DFT results

Ti3W3B4 (space group Amm2)
functional: r2SCAN
avg. Bader vol. (Ti): 9.1 Å³
avg. Bader vol. (W): 15.1 Å³
avg. Bader vol. (B): 10.1 Å³

Ba2RhAu (space group No. 38)
functional: r2SCAN
avg. Bader vol. (Ba): 29.3 Å³
avg. Bader vol. (Rh): 32.1 Å³
avg. Bader vol. (Au): 32.8 Å³

Sr8Mg2In (space group Imm2)
functional: r2SCAN
avg. Bader vol. (Sr): 30.6 Å³
avg. Bader vol. (Mg): 83.7 Å³
avg. Bader vol. (In): 76.9 Å³

Rb4OBrCl (space group No. 63)
functional: r2SCAN+rVV10
avg. Bader vol. (Rb): 29.1 Å³
avg. Bader vol. (O): 19.0 Å³
avg. Bader vol. (Br): 48.7 Å³
avg. Bader vol. (Cl): 43.3 Å³

Pd7PtAu4 (space group No. 2)
functional: r2SCAN
avg. Bader vol. (Pd): 15.0 Å³
avg. Bader vol. (Pt): 17.2 Å³
avg. Bader vol. (Au): 17.0 Å³

Cu4AlS4 (space group I-42m)
functional: r2SCAN
avg. Bader vol. (Cu): 13.3 Å³
avg. Bader vol. (Al): 4.7 Å³
avg. Bader vol. (S): 23.7 Å³

NpO2(SeO3) (space group No. 11)
functional: r2SCAN+rVV10
avg. Bader vol. (Np): 14.3 Å³
avg. Bader vol. (Se): 15.7 Å³
avg. Bader vol. (O): 14.4 Å³

Ca4Pt (space group Cmce)
functional: r2SCAN+rVV10
avg. Bader vol. (Ca): 29.4 Å³
avg. Bader vol. (Pt): 63.2 Å³

C3H10BF4N (space group No. 11)
functional: r2SCAN+rVV10
avg. Bader vol. (C): 9.3 Å³
avg. Bader vol. (H): 5.4 Å³
avg. Bader vol. (B): 1.0 Å³
avg. Bader vol. (N): 8.9 Å³
avg. Bader vol. (F): 15.8 Å³

potassium nickel phosphate (space group No. 33)
functional: r2SCAN+U
avg. Bader vol. (K): 19.8 Å³
avg. Bader vol. (Ni): 10.8 Å³
avg. Bader vol. (P): 2.9 Å³
avg. Bader vol. (O): 16.1 Å³

UReB4 (space group Pbam)
functional: r2SCAN
avg. Bader vol. (U): 16.6 Å³
avg. Bader vol. (Re): 14.0 Å³
avg. Bader vol. (B): 7.8 Å³

MgIn6Sn5 (space group Cmmm)
functional: r2SCAN
avg. Bader vol. (Mg): 8.9 Å³
avg. Bader vol. (In): 26.5 Å³
avg. Bader vol. (Sn): 29.3 Å³